TaCo$_{6}$Ti$_{5}$ (Cmmm), under 20 GPa pressure by PBEsol+DMFT -> Sommerfeld coefficient 47.52 mJ/(mol K²)
amorphous As19Se81 by r²SCAN+rVV10 (remark: a learned potential made the glass) -> S$_{vib}$(300 K) 5.27 k_B per atom, zero point energy E$_{ZP}$ 24.9 meV/atom
ScMg3Pd6 (P21/m) by r2SCAN -> formation energy relative to the convex hull 40 meV/atom, atomization energy per atom 4.11 eV atom⁻¹, DOS at E$_{F}$ 0.26 per eV per atom, Sommerfeld constant without mass enhancement 6.1 mJ/(mol K²), density ρ 7.95 g/cm3
PtSeS (P2$_{1}$/m) by r²SCAN+rVV10 -> heat capacity C$_{v}$ at 50 K 15.3 J/(mol K), heat capacity C$_{v}$ at 100 K 38.7 J/(mol K), heat capacity C$_{v}$ at 200 K 61.2 J/(mol K), heat capacity C$_{v}$ at 298 K 68.1 J/(mol K), heat capacity C$_{v}$ at 600 K 72.9 J/(mol K), heat capacity C$_{v}$ at 1000 K 74.1 J/(mol K)
BaMg$_{9}$Pt$_{2}$ (I4$_{1}$/amd) by r2SCAN -> formation energy relative to the convex hull 23 meV/atom, atomization energy per atom 2.82 eV atom⁻¹, DOS at E$_{F}$ 0.60 per eV per atom, Sommerfeld constant without mass enhancement 17.0 mJ/(mol K²), density ρ 4.62 g/cm3, E$_{form}$ (SOC) -0.410 eV atom⁻¹
MnFe2Rh9 (P4/mmm) by r2SCAN -> formation energy relative to the convex hull 18 meV/atom, atomization energy per atom 5.28 eV atom⁻¹, DOS at E$_{F}$ 0.91 per eV per atom, Sommerfeld constant without mass enhancement 25.8 mJ/(mol K²), density ρ 11.16 g/cm3
Fe2S3N (Pm) by PBEsol+DMFT -> Sommerfeld coefficient 42.078 mJ/(mol K²)
Ge$_{2}$W$_{9}$O$_{27}$ (Cm) by r²SCAN+U -> formation energy relative to the convex hull 55 meV/atom, DOS at E$_{F}$ 0.12 per eV per atom, Sommerfeld constant without mass enhancement 10.6 mJ/(mol K²), density ρ 6.75 g/cm3
silver tungsten sulfide (Ag$_{2}$WS$_{4}$) (P$\bar{4}$2m) by r²SCAN+rVV10 -> phonon entropy S$_{ph}$(50 K) 48.3 J/(mol K), phonon entropy S$_{ph}$(100 K) 102.2 J/(mol K), phonon entropy S$_{ph}$(200 K) 186.9 J/(mol K), phonon entropy S$_{ph}$(298 K) 247.1 J/(mol K), phonon entropy S$_{ph}$(600 K) 362.6 J/(mol K), phonon entropy S$_{ph}$(1000 K) 450.1 J/(mol K)
MnCoN$_{2}$ (P$\bar{4}$m2), periodic 2/2 multilayer by PBEsol+DMFT -> Sommerfeld coefficient 15.884 mJ/(mol K²)
Sr$_{2}$IrPd$_{3}$Sn$_{4}$ (P$\bar{4}$m2) by r2SCAN -> formation energy relative to the convex hull 18 meV/atom, atomization energy per atom 4.29 eV atom⁻¹, DOS at E$_{F}$ 0.51 per eV per atom, Sommerfeld constant without mass enhancement 12.0 mJ/(mol K²), density ρ 8.41 g/cm3, E$_{form}$ (SOC) -0.673 eV atom⁻¹
VPt$_{3}$ (Pm$\bar{3}$m), -3% uniaxial strain parallel to [001] by PBEsol+DMFT -> Sommerfeld coefficient 41.80 mJ/(mol K²)
LaY$_{2}$Ru (Cmcm) by r2SCAN -> formation energy relative to the convex hull 38 meV/atom, atomization energy per atom 4.87 eV atom⁻¹, DOS at E$_{F}$ 0.96 per eV per atom, Sommerfeld constant without mass enhancement 9.08 mJ/(mol K²), density ρ 6.04 g/cm3
Ti$_{2}$MoCo (P4/mmm) by r2SCAN -> formation energy relative to the convex hull 46 meV/atom, atomization energy per atom 5.15 eV atom⁻¹, DOS at E$_{F}$ 0.79 per eV per atom, Sommerfeld constant without mass enhancement 7.44 mJ/(mol K²), density ρ 7.17 g/cm3
CaScHf$_{2}$N$_{4}$ (Imma) by r2SCAN -> formation energy relative to the convex hull 27 meV/atom, atomization energy per atom 6.69 eV atom⁻¹, DOS at E$_{F}$ 0.15 per eV per atom, Sommerfeld constant without mass enhancement 2.80 mJ/(mol K²), density ρ 8.51 g/cm3, E$_{form}$ (SOC) -1.935 eV atom⁻¹
Ag$_{2}$ZnSiTe$_{4}$ (I$\bar{4}$2m) by r²SCAN+rVV10 -> phonon entropy S$_{ph}$(50 K) 72.8 J/(mol K), phonon entropy S$_{ph}$(100 K) 157.6 J/(mol K), phonon entropy S$_{ph}$(200 K) 272.8 J/(mol K), phonon entropy S$_{ph}$(298 K) 347.2 J/(mol K), phonon entropy S$_{ph}$(600 K) 483.2 J/(mol K), phonon entropy S$_{ph}$(1000 K) 584.8 J/(mol K)
Hf$_{0.74}$Mg$_{0.19}$Al$_{0.07}$O$_{0.744}$N$_{0.687}$ glass by r²SCAN+rVV10 (remark: a learned potential made the glass) -> S$_{vib}$(300 K) 2.38 k_B per atom, zero point energy E$_{ZP}$ 69.5 meV/atom
SrCr$_{2}$B$_{6}$ (Immm) by r2SCAN -> formation energy relative to the convex hull 86 meV/atom, atomization energy per atom 5.48 eV atom⁻¹, DOS at E$_{F}$ 0.34 per eV per atom, Sommerfeld constant without mass enhancement 7.20 mJ/(mol K²), density ρ 4.90 g/cm3
Au$_{4}$In$_{3}$Sn (Pmm2) by r2SCAN -> formation energy relative to the convex hull 20 meV/atom, atomization energy per atom 3.25 eV atom⁻¹, DOS at E$_{F}$ 0.30 per eV per atom, Sommerfeld constant without mass enhancement 5.68 mJ/(mol K²), density ρ 12.23 g/cm3, E$_{form}$ (SOC) -0.231 eV atom⁻¹
PuCoGeH2 (Cmcm) by r2SCAN -> formation energy relative to the convex hull 13 meV/atom, atomization energy per atom 3.76 eV atom⁻¹, DOS at E$_{F}$ 0.40 per eV per atom, Sommerfeld constant without mass enhancement 4.75 mJ/(mol K²), density ρ 10.77 g/cm3, E$_{form}$ (SOC) -0.463 eV atom⁻¹
SrTiSb (I4/mmm) by PBEsol+DMFT -> Sommerfeld coefficient 13.761 mJ/(mol K²)
SrLaMnNbO$_{6}$ (Pc) by r²SCAN, quasi-harmonic to first order, at constant pressure, with the electrons' part, if any -> r2SCAN isobaric heat capacity at 300 K 208 J/(mol K)
ZnWN$_{2}$ (P6$_{3}$/mmc) by r2SCAN -> phonon entropy S$_{ph}$(50 K) 4.0 J/(mol K), phonon entropy S$_{ph}$(100 K) 18.8 J/(mol K), phonon entropy S$_{ph}$(200 K) 49.6 J/(mol K), phonon entropy S$_{ph}$(298 K) 76.4 J/(mol K), phonon entropy S$_{ph}$(600 K) 135.6 J/(mol K), phonon entropy S$_{ph}$(1000 K) 184.0 J/(mol K)
RbSn$_{3}$As$_{3}$ (Pnma) by r²SCAN+rVV10, harmonic -> band-edge frequency ratio f$_{upper}$/f$_{lower}$ of the first phononic bandgap calculated with r2SCAN (1 if no gap exists) 1.1, zero-point energy E$_{ZP}$ from r2SCAN phonons 23.4 meV/atom, S$_{vib}$(298 K, r2SCAN) 293.3 J/(mol K)